First-principles data

1. Ni3Cu2Al [P-3m1]: PBEsol magnetic moment 0.00 μB per formula unit
2. AlMn2NbS6 [R3, no. 146]: PBE (remark: another spin order may be lower) total spin moment per formula unit 6.0 μB
3. SrIn2P2 [P63/mmc]: r2SCAN net magnetic moment 0.00 μB per formula unit
4. CuW [P2/m, no. 10]: r2SCAN net moment 0.00 μB/formula unit
5. Rb2LiVO4 [Cmc21]: r2SCAN net magnetic moment per formula unit 0.00 μB
6. CoFe2Pt2 [I4mm, no. 107]: mBEEF (remark: another spin order may be lower) magnetic moment 8.81 μB per formula unit
7. FeNb2S6 [C2/m, no. 12]: HSE06 (remark: other calculations of this phase find no net moment) total spin moment 1.92 μB per formula unit
8. CuLaSi [P63/mmc, no. 194]: PBEsol total magnetic moment 0.00 μB per formula unit
9. F5RbXe [Imm2, no. 44]: r2SCAN magnetic moment per formula unit 0.00 μB
10. Li3Mn3Sn2 [C2/m, no. 12]: r2SCAN net moment per formula unit 3.38 μB
11. Lu2MgN2O4W [P21, no. 4]: r2SCANh net moment 0.00 μB per formula unit
12. Ce3ErEuN5 [P-3m1, no. 164]: r2SCAN (remark: 4f moments left out; the magnetic order is undecided) net moment per formula unit 8.40 μB
13. hexagonal FeGe [P6/mmm, no. 191]: optB88-vdW (remark: other calculations of this phase find no net moment) total magnetic moment 1.35 μB per formula unit
14. half-Heusler TiPdSn [F-43m]: r2SCAN+rVV10 total magnetic moment per formula unit 0.00 μB
15. FeMnMo2 [F-43m, no. 216]: PBEsol (remark: another spin order may be lower) net magnetic moment 3.08 μB/formula unit
16. IrNi5 [C2/m, no. 12]: optB88-vdW magnetic moment per formula unit 2.64 μB
17. BiHg3O4I [R3]: optB86b-vdW total magnetic moment per formula unit 0.00 μB
18. Cu2SnSiF12 [P-1]: BEEF-vdW (remark: another spin order may be lower) magnetic moment 2.00 μB/formula unit
19. Al5LiS8 [I-4m2, no. 119]: r2SCAN net moment 0.00 μB per formula unit
20. F4Np [I422, no. 97]: HSE06 net moment 3.0 μB/formula unit
21. WF5 [C2/c]: r2SCAN+U+rVV10 total spin moment 1.00 μB/formula unit
22. Rb2ZnNiCl6 [P-3m1]: HSE06 (remark: another spin order may be lower) magnetic moment per formula unit 2.0 μB
23. BiTi2 [I4/mmm, no. 139]: r2SCAN+rVV10 net moment 0.89 μB/formula unit
24. AlIn5Nb [Cmcm, no. 63]: r2SCAN total spin moment per formula unit 0.00 μB
25. B36ErV17 [P6/mmm, no. 191]: r2SCAN (remark: 4f moments left out) total magnetic moment per formula unit 0.00 μB
26. Nb5P4 [I4/m, no. 87]: r2SCAN magnetic moment 0.00 μB per formula unit
27. GeMnO4Zn [Pnma, no. 62]: r2SCAN+U net moment per formula unit 0.00 μB
28. Ni4Ta [I4/m, no. 87]: PBE net moment 0.00 μB per formula unit
29. Ta6Mo5Pt [Immm]: r2SCAN total magnetic moment 0.00 μB per formula unit
30. Bi2FeO6Ru [P4/mmm, no. 123]: PBEsol (remark: another spin order may be lower) magnetic moment per formula unit 5.43 μB
31. F5H3Na2 [Amm2, no. 38]: HSE06 net moment 0.00 μB/formula unit
32. BiO [C2/m, no. 12]: r2SCAN+rVV10 net moment 0.00 μB/formula unit